Simulation summary

Q: What does r²SCAN+rVV10 give for trigonal La1 Sr1 Te2 (space group P-3m1, trigonal)?
A: The hull distance is 12 meV per atom, the atomisation energy per atom is 4.72 eV/atom, the density of states at the Fermi level is 0.39 per eV per atom, the bare Sommerfeld coefficient is 3.68 mJ/(mol K²), the calculated density is 5.68 g/cc and the formation energy with SOC is -1.922 eV/atom.

Q: What does r2SCAN give for orthorhombic Ag5 Sn3 Sr2 (space group Ibam, orthorhombic)?
A: The hull distance is 45 meV per atom, the atomisation energy per atom is 3.09 eV/atom, the density of states at the Fermi level is 0.36 per eV per atom, the bare Sommerfeld coefficient is 8.5 mJ/(mol K²), the calculated density is 7.14 g/cc and the formation energy with SOC is -0.319 eV/atom.

Task: estimate the r2SCAN result for triclinic Hg1 K1 (space group P-1, triclinic).
Answer: hull distance 0.0 meV per atom, atomisation energy per atom 0.92 eV/atom, density of states at the Fermi level 0.36 per eV per atom, bare Sommerfeld coefficient 1.72 mJ/(mol K²), calculated density 5.32 g/cc and formation energy with SOC -0.286 eV/atom
Measurements on it find a density of 5.47 g/cm³ (Hg1 K1 type, triclinic) and a formation enthalpy of -56.1 kJ/mol.

Q: What does r2SCAN give for ScRh2P2 (space group I4/mmm)?
A: The hull distance is 102 meV per atom, the atomisation energy per atom is 5.42 eV/atom, the density of states at the Fermi level is 0.41 per eV per atom, the bare Sommerfeld coefficient is 4.85 mJ/(mol K²) and the calculated density is 7.11 g/cc.

Task: estimate the r2SCAN result for tetragonal Cu5 La1 Y4 (space group P4/mmm, tetragonal).
Answer: hull distance 30 meV per atom, atomisation energy per atom 4.18 eV/atom, density of states at the Fermi level 0.61 per eV per atom, bare Sommerfeld coefficient 14.3 mJ/(mol K²) and calculated density 6.30 g/cc

Q: What does r2SCAN give for tetragonal Ca1 Ga2 Ni1 Rh1 (space group I-4m2, tetragonal)?
A: The hull distance is 30 meV per atom, the atomisation energy per atom is 4.18 eV/atom, the density of states at the Fermi level is 0.40 per eV per atom, the bare Sommerfeld coefficient is 4.70 mJ/(mol K²) and the calculated density is 6.55 g/cc.

Task: estimate the r2SCAN result for SrRhCu (space group C2/m).
Answer: hull distance 59 meV per atom, atomisation energy per atom 3.86 eV/atom, density of states at the Fermi level 0.56 per eV per atom, bare Sommerfeld coefficient 3.93 mJ/(mol K²) and calculated density 6.58 g/cc

Q: What does r2SCAN give for orthorhombic Eu1 In2 Pd1 (space group Cmcm, orthorhombic)?
A: The hull distance is 0.0 meV per atom, the atomisation energy per atom is 3.49 eV/atom, the density of states at the Fermi level is 0.59 per eV per atom, the bare Sommerfeld coefficient is 5.56 mJ/(mol K²) and the calculated density is 8.59 g/cc.

Q: What does r²SCAN+rVV10 give for Ag3Bi2SnTe6 (space group C2/m)?
A: The hull distance is 14 meV per atom, the atomisation energy per atom is 2.94 eV/atom, the density of states at the Fermi level is 0.18 per eV per atom, the bare Sommerfeld coefficient is 5.0 mJ/(mol K²), the calculated density is 7.92 g/cc and the formation energy with SOC is -0.154 eV/atom.

Q: What does r2SCAN give for orthorhombic C1 Ge1 Sn1 Y4 (space group Cmcm, orthorhombic)?
A: The hull distance is 48 meV per atom, the atomisation energy per atom is 5.27 eV/atom, the density of states at the Fermi level is 0.07 per eV per atom, the bare Sommerfeld coefficient is 1.19 mJ/(mol K²), the calculated density is 5.31 g/cc and the formation energy with SOC is -0.808 eV/atom.

Q: What does r2SCAN give for tetragonal Co4 Ge2 Sn4 Y1 (space group I-42m, tetragonal)?
A: The hull distance is 90 meV per atom, the atomisation energy per atom is 4.15 eV/atom, the density of states at the Fermi level is 0.41 per eV per atom, the bare Sommerfeld coefficient is 10.8 mJ/(mol K²), the calculated density is 8.21 g/cc and the formation energy with SOC is -0.163 eV/atom.

Q: What does r2SCAN give for tetragonal As4 Ir3 Pd1 Sr2 (space group P-4m2, tetragonal)?
A: The hull distance is 64 meV per atom, the atomisation energy per atom is 4.76 eV/atom, the density of states at the Fermi level is 0.41 per eV per atom, the bare Sommerfeld coefficient is 9.6 mJ/(mol K²), the calculated density is 10.06 g/cc and the formation energy with SOC is -0.701 eV/atom.

Task: estimate the r2SCAN result for orthorhombic Fe2 Pt1 Rh1 (space group Cmmm, orthorhombic).
Answer: hull distance 33 meV per atom, atomisation energy per atom 5.37 eV/atom, density of states at the Fermi level 0.54 per eV per atom, bare Sommerfeld coefficient 5.08 mJ/(mol K²), calculated density 12.56 g/cc and formation energy with SOC -0.249 eV/atom

Task: estimate the r2SCAN result for monoclinic Au2 Mg1 Sr2 (space group C2/m, monoclinic).
Answer: hull distance 23 meV per atom, atomisation energy per atom 3.11 eV/atom, density of states at the Fermi level 0.51 per eV per atom, bare Sommerfeld coefficient 6.00 mJ/(mol K²), calculated density 6.98 g/cc and formation energy with SOC -0.693 eV/atom

Q: What does r2SCAN give for hexagonal Au9 Ga13 Sr4 (space group P-6m2, hexagonal)?
A: The hull distance is 6 meV per atom, the atomisation energy per atom is 3.41 eV/atom, the density of states at the Fermi level is 0.36 per eV per atom, the bare Sommerfeld coefficient is 21.8 mJ/(mol K²), the calculated density is 9.53 g/cc and the formation energy with SOC is -0.548 eV/atom.

Task: estimate the r2SCAN result for SrCaPd10 (space group Pmmm).
Answer: hull distance 7 meV per atom, atomisation energy per atom 4.12 eV/atom, density of states at the Fermi level 0.88 per eV per atom, bare Sommerfeld coefficient 24.8 mJ/(mol K²) and calculated density 9.05 g/cc